Simulation summary

1. Al₃GaSr (I4mm): r2SCAN elastic constant (C11) 101 GPa, elastic constant (C12) 34.5 GPa, elastic constant (C13) 33.7 GPa, elastic constant (C33) 129 GPa, elastic constant (C44) 37.3 GPa, elastic constant (C66) 38.5 GPa
2. MgPd₂Pt (P4/mmm): r2SCAN elastic constant (C11) 201 GPa, elastic constant (C12) 131 GPa, elastic constant (C13) 149 GPa, elastic constant (C33) 203 GPa, elastic constant (C44) 75.2 GPa, elastic constant (C66) 62.6 GPa
3. Al₃AuLa (I4mm): r2SCAN elastic constant (C11) 156 GPa, elastic constant (C12) 44.7 GPa, elastic constant (C13) 69.0 GPa, elastic constant (C33) 150 GPa, elastic constant (C44) 62.6 GPa, elastic constant (C66) 55.2 GPa
4. BaO₆TeTi (P312): r2SCAN elastic constant (C11) 209 GPa, elastic constant (C12) 105 GPa, elastic constant (C13) 52.1 GPa, elastic constant (C33) 110 GPa, elastic constant (C44) 35.2 GPa, elastic constant (C15) -17.8 GPa